Calculated properties

## CuNbS3 (space group Pnma)
DFT-r2SCAN results
Pugh's ductility index (B/G): 1.79
speed of sound (longitudinal): 4.40 km s⁻¹
transverse sound velocity: 2.49 km s⁻¹
average elastic wave velocity v<sub>m</sub>: 2.77 km s⁻¹
T<sub>Debye</sub>: 304 K
minimum lattice thermal conductivity: 0.71 W/(m·K)

## GaInAu<sub>2</sub>Se<sub>4</sub> (space group I-4, #82)
r2SCAN+rVV10 results
electron occupation of the 5d subshell per gold atom: 9.7
E<sub>F</sub>-referenced center of mass of the occupied Au 5d partial DOS: -3.42 eV
electron occupation of the 5s subshell per indium atom: 1.1
E<sub>F</sub>-referenced center of mass of the occupied In 5s partial DOS: -6.62 eV
electron occupation of the 5p subshell per indium atom: 1.5
electron occupation of the 4s subshell per gallium atom: 1.1

## Cr<sub>2</sub>FeBi<sub>3</sub>O<sub>12</sub> (space group C2/c, #15)
r2SCAN+U results
modulus of the Fe atomic spin moment with SO coupling: 3.85 μ_B

## MnSbTe<sub>2</sub>I (space group C2/m, #12)
r2SCAN+rVV10 results
VB1–VB2 splitting in the spin channel of the VBM: 0.01 eV